First-principles data

Pb0.5Ca0.5SnO3/PbSnO3, (001) orientation, at the in-plane lattice constant of PbSnO3
functional: a dielectric-dependent hybrid+SOC
remark: this method failed a lab check: barrier for electrons
electron barrier from the first layer into the second: -0.277 eV